compound	space group	case	functional	remark	upper cut-off frequency enclosing 50% of the integrated spectral thermal conductivity κ(ω) [cm⁻¹]	upper cut-off frequency enclosing 90% of the integrated spectral thermal conductivity κ(ω) [cm⁻¹]
FeKSe2	C2/c, monoclinic	temp. 300 K	r2SCAN+rVV10	-	41	237
Cr2VS4	Cm	at 600 K	r²SCAN	-	78	158
Mn15O20Br6	Fm-3m	at 600 K	r2SCAN+U	These force constants put the top of the spectrum at 667 cm⁻¹, where frozen waves give 708, so the fit is doubtful	57	199
Co5LiS8	F-43m, cubic	temp. 600 K	r²SCAN	-	63	126
RhNbO4	P2/c	at 300 K	r²SCAN	-	78	212
Mg3MoO6	R-3, rhombohedral	temp. 300 K	r²SCAN	-	69	259
AlGaMgO4	P4_122, tetragonal	temp. 300 K	r²SCAN	-	99	241
LaZnPO	R-3m	at 600 K	r²SCAN	-	52	118
Ni3In	P63/mmc	at 600 K	r²SCAN	-	72	191
Al2CaO7Sb2	R32, rhombohedral	temp. 300 K	r²SCAN	-	49	127
chalcopyrite As2CdSi	-	temp. 600 K	r²SCAN	-	31	95
K2MnSe2	Ibam, orthorhombic	temp. 300 K	r2SCAN+rVV10	-	33	97
Sr2ZnSbN	P21/m	at 600 K	r2SCAN+rVV10	-	49	103
La2Pt2O7	Fd-3m	at 300 K	r²SCAN	-	49	166
CrF4Sn	C2/c, monoclinic	temp. 300 K	r2SCAN+U	-	49	317
BaSn(PO4)2	P-3	at 600 K	r²SCAN	-	60	343
BaCu2O3	Cmmm, orthorhombic	temp. 600 K	r²SCAN	-	59	247
CaZnOS	Cmc21	at 300 K	r²SCAN	-	58	165
brannerite-type CdO6V2	-	temp. 600 K	r²SCAN	-	119	670
Na2HPO4·H2O	P-1, triclinic	temp. 300 K	r²SCAN	-	57	168
Ba6Lu2O18W3	R-3m, rhombohedral	temp. 300 K	r²SCAN	-	54	255
CoO2	C2/m	at 300 K	r2SCAN+U+rVV10	-	156	322
Al2Ba3N4	Pnna, orthorhombic	temp. 300 K	r²SCAN	-	132	440
ordered ZrSe1.5S0.5	Pmn2_1, orthorhombic	temp. 300 K	r2SCAN+rVV10	-	39	112
ordered Mg0.5Zn0.5Se0.5S0.5	R3m, rhombohedral	temp. 600 K	r²SCAN	-	54	138
ordered W0.75Mo0.25Te0.5Se1.5	P-6m2, hexagonal	temp. 600 K	r2SCAN+rVV10	-	65	104
Ta2Pd3S8	Pbam	at 600 K	r²SCAN	-	48	122
LiEuP4O12	C2/c	at 600 K	r²SCAN	-	52	511
Bi4SnTe7	P-3m1, trigonal	temp. 300 K	r2SCAN+rVV10	-	25	85
Se7Sn5	C2/m, monoclinic	temp. 300 K	r2SCAN+rVV10	-	36	97
Zr3N4	Fd-3m	at 300 K	r²SCAN	-	58	204
As2La	P2_1/c, monoclinic	temp. 600 K	r2SCAN+rVV10	-	47	108